Compound; Space group; Case; Method; Remark; Result
Sr2AuAl; P2_1/m; -; r2SCAN; -; Fermi-level density of states g(E_F) in the presence of SOC 0.66 per eV per atom
Tl2AgPaTe4; P2/m; -; r2SCAN+rVV10; -; "electron mass 2° off the [101] direction 3.4 m₀; m_e* along b 5.2 m₀; electron mass 11° off the [10−1] direction 13 m₀"
ScAuIn2; P4/mmm; -; r2SCAN; -; Fermi-level density of states 0.44 per eV per atom
NdPO4; P6222; -; r2SCAN; -; "largest linear electro-optic coefficient 0.06 pm/V; maximum n³r 0.28 pm/V; largest electro-optic n³r normalised to the permittivity along the field 0.04 pm/V"
Zr7Ni8Sn4Sb4; I-4m2; -; r2SCAN+rVV10; -; "crystallographic density D_x 7.72 g/cc; decomposition energy ΔE_d (compound minus competing phases) 8 meV atom⁻¹; cohesive energy (E_coh) 5.36 eV per atom"
IrPdAl2; P4/mmm; -; r2SCAN; -; "Drude plasma energy ħΩ_p 6.11 eV; √⟨v_F²⟩ 9.79 ×10⁵ m/s; resistivity–mean free path product (ρλ) 13.2 ×10⁻¹⁶ Ω m²; minimum plasma frequency 5.38 eV; largest principal plasma frequency 7.36 eV; ρλ along the most favorable axis 9.98 ×10⁻¹⁶ Ω m²"
TlAsP2Te6; P21; -; r2SCAN; doubtful: it includes the strain energy of another functional's geometry; formation energy from the elements 0.05 eV per atom
ordered crystalline InGaZnO4; -; Si hopping between interstitial positions, charge state +4; RPA+ on r2SCAN's orbitals; "In r2SCAN a form with the displaced host atom further from the guest, or the host further rearranged, lies up to 0.4 eV below the lowest compact form; this method missed its lab check"; diffusion barrier along [0 1 0] 1.91 eV
Sr4Al6O12Se; I-43m; -; r2SCAN; -; "mean Sr on-site force constant 102 N/m; mean Al on-site force constant 490 N/m; mean O on-site force constant 285 N/m; mean Se on-site force constant 57 N/m"
Li2DyNpO6; R-3; -; r2SCAN; -; "effective mass of holes in the a–b plane 3.2 m₀; hole effective mass along [001] 3.6 m₀"
LiRhS2; P-3m1; -; r2SCAN; -; "a-axis lattice constant 3.561 Å; lattice parameter c 5.696 Å; crystallographic density D_x 4.617 g/cc; mean nearest-neighbour distance 2.450 Å"
Hf4Se5S; C2/m; -; r2SCAN; -; "NN Hf–S separation 2.48 Å; NN Hf–Se separation 2.64 Å"